Computed values

Boltzmann equation in PET-MAD, on a structure that the potential relaxed and DFT didn't run on Sn3As4 in P-43m, No. 215, temperature: 300 finished: share of the lattice thermal conductivity that is tunnelling between modes at 300 K by the Boltzmann equation in a learned potential = 1.00 %, share of the heat-carrying phonons' scattering that is by four-phonon collisions at 300 K by the Boltzmann equation in a learned potential = 10.0 %, free path beyond which half of the heat is carried at 300 K by the Boltzmann equation in a learned potential = 106.5 nm, lattice thermal conductivity along a at 300 K by the Boltzmann equation in a learned potential = 11.10 W/(m K), lattice thermal conductivity along b at 300 K by the Boltzmann equation in a learned potential = 11.10 W/(m K), lattice thermal conductivity along c at 300 K by the Boltzmann equation in a learned potential = 11.10 W/(m K)
Boltzmann equation in PET-MAD, on a structure that the potential relaxed and DFT didn't run on Na2NiO2 in Pnnm, No. 58, temperature: 300 finished: share of the lattice thermal conductivity that is tunnelling between modes at 300 K by the Boltzmann equation in a learned potential = 6.60 %, share of the heat-carrying phonons' scattering that is by four-phonon collisions at 300 K by the Boltzmann equation in a learned potential = 18.5 %, free path beyond which half of the heat is carried at 300 K by the Boltzmann equation in a learned potential = 5.7 nm, lattice thermal conductivity along a at 300 K by the Boltzmann equation in a learned potential = 2.44 W/(m K), lattice thermal conductivity along b at 300 K by the Boltzmann equation in a learned potential = 2.87 W/(m K), lattice thermal conductivity along c at 300 K by the Boltzmann equation in a learned potential = 12.27 W/(m K)